Simulation summary

monoclinic CdGa2Te2Cl4 in P2/m, monoclinic by r2SCAN+rVV10 -> ΔHf -1.0 eV/atom
Cu3Se2 in P-421m by DFT (r2SCAN) (remark: the magnetic order is undecided) -> net magnetic moment μ 0.1 Bohr magnetons per atom
CaP5 in P21/m by DFT (r2SCAN) -> ΔHf -0.5 eV/atom
tetragonal La5Cu4As4O4Cl2 in I4/mmm, tetragonal by DFT (r2SCAN) -> net magnetic moment μ 0.0 Bohr magnetons per atom
monoclinic ZnCo(SeO3)2 in C2, monoclinic by DFT (r2SCAN) -> net magnetic moment μ 0.0 Bohr magnetons per atom
Li2MgSb in F-43m by DFT (r2SCAN) -> cell volume per atom 21 Å3/atom
tetragonal Ga3P2Sb in I-4m2, tetragonal by r2SCAN+D3(BJ) -> cell volume per atom 23 Å3/atom
rhombohedral calcium aluminum niobium oxide Ca2AlNbO6 in R-3, rhombohedral by DFT (PBEsol) -> volumetric mass density 4.46 g/cm^3
berndtite (SnS2) in P-3m1, trigonal by PBE+D3(BJ) -> lattice parameter a 3.668 Å, unit cell dimension c 5.781 Å, volumetric mass density 4.508 g/cm^3, average nearest-neighbor distance ⟨dNN⟩ 2.582 Å, shortest S–neighbor distance in the first coordination shell 2.582 Å, distance from S to its farthest first-shell neighbor 2.582 Å; vs experimental value: a = 3.639, c = 5.868 Å (berndtite C6), density 4.5 g/cm³ (berndtite, synthetic)
hexagonal Lu5Ir3 intermetallic in P6_3/mcm, hexagonal by r2SCAN+rVV10, from the Fermi surface -> mean plasma energy ħω_p 2.45 eV
Th2Re3Al in P63/mmc by linear response in r2SCAN -> electron-phonon coupling constant λ 0.67
zinc-blende CdSe in F-43m, cubic, +1.6% biaxial strain in the (111) plane by DFT (PBEsol) -> E(ε) − E(0) 3.396 meV/atom, average in-plane stress (tensile positive) 1.340 GPa
rhombohedral indium gallium selenide InGaSe2 in R3m, rhombohedral, free-standing 2D crystal, 2 layers by PET-MAD-S 1.6+D3(BJ) (machine-learned potential) -> cleavage energy 0.3 J/m^2
TlFe2O5 in P-1, element: Fe by DFT (r2SCAN) -> range of ⁵⁷Fe Mössbauer isomer shifts across sites 0.59 mm/s, ΔEQ(⁵⁷Fe) 0.96 mm/s
NaCl-type ZrAs by DFT (PBE) -> volumetric mass density 6.75 g/cm^3, energy above the convex hull of competing phases 68 meV/atom, cohesive energy (E_coh) 5.68 eV/atom, density of states at the Fermi level 0.53 per eV per atom
orthorhombic strontium zinc tin sulfide SrZnSnS4 in Ama2, orthorhombic by a fit to the RPA's screening (on r2SCAN's bands) -> reciprocal screening length 1.24 Å⁻¹
rhombohedral GeSb2Te4 in R3m, rhombohedral, Ge_{Sb} (q = 0) (site 1 of 2), 28-atom cell, from the pure elements by DFT (LDA) (remark: doubtful: it includes the strain energy of another functional's geometry) -> formation energy 0.1 eV
hexagonal sodium zinc arsenide NaZnAs in P6_3/mmc, hexagonal by DFT (r2SCAN) -> computed VBM–CBM gap 1.0 eV
TiSe3 in P21/m by r2SCAN+D4 -> volumetric mass density 5.38 g/cm^3, energy above the convex hull of competing phases 15 meV/atom
Al2VO4(PO4) in P1 by DFT (PBEsol) -> volumetric mass density 2.41 g/cm^3
Zr5Sn3N in P63/mcm by PBEsol, quasi-harmonic to first order -> average αL (PBEsol, 300–1000 K) 9.5 10⁻⁶/K, direction-averaged linear CTE at 300 K from PBEsol 8.9 10⁻⁶/K, Grüneisen γ (PBEsol, 300 K) 1.70, PBEsol temperature derivative of pressure at constant volume at 300 K 3.41 MPa/K
hexagonal thorium platinum phosphide ThPtP in P-6m2, hexagonal by DFT (r2SCAN) -> energy width ΔE of the transparent range above the lowest plasmon resonance 0.00 eV, hyperbolic window width ΔE 0.41 eV, C* (CIE L*C*h) 11, lightness index L* 75, a* (redness/greenness) 0.00, b* component in CIE L*a*b* color space 11
CuPt-ordered Ga2PAs, on the lattice of Al2PAs by DFT (PBEsol) -> bulk modulus K 72 GPa
cubic MgRu intermetallic in Pm-3m, cubic by DFT (r2SCAN) -> computed VBM–CBM gap 0.0 eV